DFT results

We ran r2SCAN on MgAl2O4 spinel (Fd-3m) and found that its hole Fröhlich polaron binding energy is 725 meV and its large-polaron binding energy for electrons is 161 meV.
We ran r2SCAN on Y3GaO6 (Cmc2_1) and found that its hole Fröhlich polaron binding energy is 331 meV and its large-polaron binding energy for electrons is 127 meV.
When ordered Mg0.75Hg0.25S (Pmn2_1) is calculated with r2SCAN, the hole Fröhlich polaron binding energy is 96 meV and the large-polaron binding energy for electrons is 41 meV.
When dysprosium oxide (P-3m1) is calculated with r2SCAN, the hole Fröhlich polaron binding energy is 186 meV and the large-polaron binding energy for electrons is 157 meV.
When tetragonal lead titanate (P4mm) is calculated with r2SCAN, the hole Fröhlich polaron binding energy is 104 meV and the large-polaron binding energy for electrons is 158 meV.
We ran r2SCAN on BeAs2 (C2/c) and found that its hole Fröhlich polaron binding energy is 1 meV and its large-polaron binding energy for electrons is 1 meV.